La₂Co₃IrSi₄ in #115 / r2SCAN / field gradient Vzz (La): -6.29 ×10²¹ V/m² / field gradient's asymmetry (La): 0.15 / quadrupole coupling size (La): 31.3 MHz / highest NQR line (La): 6.70 MHz
Mg₂Cd₅Se₂Te₅ in #160 / LDA / calculated smallest direct gap: 0.380 eV
La₆In₂CO in #225 / r2SCAN / field gradient Vzz (O): 0.00 ×10²¹ V/m²
LaAl2Ge2 in P-3m1 / r2SCAN / shear modulus: 38.8 GPa / Young's modulus: 99.0 GPa / Poisson ratio: 0.27 / density: 4.99 g/cm³ / hydrostatic bulk modulus: 72.7 GPa / universal anisotropy index: 0.89
CsKMoBr6 in P312 / r²SCAN+U+rVV10 / electron effective mass: 6.50 electron masses
La2Pd3Ge2 in C2/m / r2SCAN / mean Bader charge (La): 1.46 e / mean Bader charge (Pd): -0.67 e / mean Bader charge (Ge): -0.45 e
Mg₂HfS₃O in #8 / HSE06 / lowest optical phonon at the zone centre (negative if imaginary): 83.27 cm⁻¹
AgGaAl4 in P2/c / r2SCAN / reflectance (450 nm): 88 % / reflectance (550 nm): 87 % / reflectance (633 nm): 87 % / reflectance (650 nm): 86 %
W₃Ir in #223 / MACE-MPA-0 (machine-learned potential) / formation energy: -0.1 eV per atom
ScCu₂Si₂ in #139 / r2SCAN / bulk modulus: 131 GPa
Nb₁₄MoIr in #123 / r2SCAN / nearest neighbours (Nb–Mo): 2.81 Å / nearest neighbours (Nb–Ir): 2.82 Å / nearest neighbours (Nb–Nb): 2.82 Å
amorphous Zr94Nb6 oxide / r²SCAN+rVV10 (remark: a learned potential made the glass) / density: 5.467 g/cm³ / Young's modulus: 138.665 GPa / mean coordination of the cations: 6.535 / mean bond length: 2.124 Å / formation energy: -3.604 eV/atom